Cs2AgCaBr5 (space group Cmc21) / r2SCAN+rVV10 / first-neighbor distance r(Ag–Br) 2.59 Å / first-neighbor distance r(Ca–Br) 2.83 Å / first-neighbor distance r(Cs–Br) 3.47 Å
trigonal As2 Ba1 O8 Pt1 (space group #147) / DFT (r2SCAN) / first-neighbor distance r(As–O) 1.66 Å / first-neighbor distance r(Pt–O) 1.99 Å / first-neighbor distance r(Ba–O) 2.92 Å
LiMgPdSn-type MnCoNiGa / DFT (r2SCAN) / first-neighbor distance r(Co–Ga) 2.48 Å / first-neighbor distance r(Mn–Co) 2.48 Å / first-neighbor distance r(Mn–Ni) 2.48 Å
monoclinic Nb5V intermetallic (space group #12) / DFT (r2SCAN) / nearest-neighbour Nb–Nb distance 2.81 Å / first-neighbor distance r(Nb–V) 2.81 Å
RbK2LuV2O8 (space group P-3m1) / DFT (r2SCAN) / first-neighbor distance r(V–O) 1.65 Å / first-neighbor distance r(Lu–O) 2.20 Å / first-neighbor distance r(K–O) 2.60 Å / first-neighbor distance r(Rb–O) 3.06 Å
orthorhombic Ba2AuGa3 intermetallic (space group #69) / DFT (r2SCAN) / nearest-neighbour Ga–Ga distance 2.50 Å / first-neighbor distance r(Au–Ga) 2.64 Å / first-neighbor distance r(Ba–Au) 3.46 Å
BaCe2Si2S8 (space group Cc) / r2SCAN+rVV10 / first-neighbor distance r(Si–S) 2.10 Å / first-neighbor distance r(Ce–S) 2.81 Å / first-neighbor distance r(Ba–S) 3.04 Å
monoclinic As1 P1 (space group #12) / r2SCAN+rVV10 / nearest-neighbour P–P distance 2.27 Å / first-neighbor distance r(As–P) 2.42 Å
rhombohedral cobalt titanium selenide CoTi3Se6 (space group #148) / DFT (r2SCAN) / first-neighbor distance r(Co–Se) 2.54 Å / first-neighbor distance r(Ti–Se) 2.56 Å
NbNi8 (space group I4/mmm) / DFT (r2SCAN) / nearest-neighbour Ni–Ni distance 2.46 Å / first-neighbor distance r(Nb–Ni) 2.53 Å
orthorhombic chromium manganese arsenide CrMnAs2 (space group #58) / DFT (r2SCAN) / first-neighbor distance r(Mn–As) 2.57 Å / first-neighbor distance r(Cr–As) 2.58 Å
monoclinic Li4 O7 P2 (space group #15) / DFT (r2SCAN) / first-neighbor distance r(P–O) 1.51 Å / first-neighbor distance r(Li–O) 1.86 Å
cubic silver copper fluoride AgCu7F12 (space group #204) / DFT (r2SCAN) / first-neighbor distance r(Cu–F) 1.97 Å / first-neighbor distance r(Ag–F) 2.78 Å
Sr2V2O7 (space group C2/m) / DFT (r2SCAN) / first-neighbor distance r(V–O) 1.68 Å / first-neighbor distance r(Sr–O) 2.50 Å
Sr2PdCuAl4 (space group Amm2) / DFT (r2SCAN) / first-neighbor distance r(Cu–Al) 2.49 Å / first-neighbor distance r(Pd–Al) 2.56 Å / first-neighbor distance r(Sr–Pd) 3.12 Å / first-neighbor distance r(Sr–Cu) 3.14 Å
Ca4CrN4 (space group P-1) / DFT (r2SCAN) / first-neighbor distance r(Cr–N) 1.86 Å / first-neighbor distance r(Ca–N) 2.36 Å
tetragonal Sr5Mg intermetallic (space group #123) / DFT (r2SCAN) / first-neighbor distance r(Sr–Mg) 3.64 Å / nearest-neighbour Sr–Sr distance 4.09 Å
alpha-YSF (space group P4/nmm) / DFT (r2SCAN) / first-neighbor distance r(Y–F) 2.44 Å / first-neighbor distance r(Y–S) 2.81 Å
tetragonal HfNiIrZn intermetallic (space group #119) / DFT (r2SCAN) / first-neighbor distance r(Hf–Ir) 2.69 Å / first-neighbor distance r(Hf–Ni) 2.69 Å / first-neighbor distance r(Ni–Zn) 2.69 Å
monoclinic manganese scandium oxide MnSc3O7 (space group #4) / r2SCAN+U / first-neighbor distance r(Mn–O) 1.84 Å / first-neighbor distance r(Sc–O) 2.05 Å
monoclinic chromium oxide CrO2 (space group #12) / r2SCAN+U / first-neighbor distance r(Cr–O) 1.86 Å
hexagonal vanadium manganese boride VMnB (space group #189) / DFT (r2SCAN) / first-neighbor distance r(Mn–B) 2.06 Å / first-neighbor distance r(V–B) 2.28 Å
monoclinic La2Rh2Zn3 intermetallic (space group #12) / DFT (r2SCAN) / first-neighbor distance r(Rh–Zn) 2.55 Å / first-neighbor distance r(La–Rh) 2.79 Å
monoclinic tantalum oxide Ta2O5 (space group #8) / DFT (r2SCAN) / first-neighbor distance r(Ta–O) 1.85 Å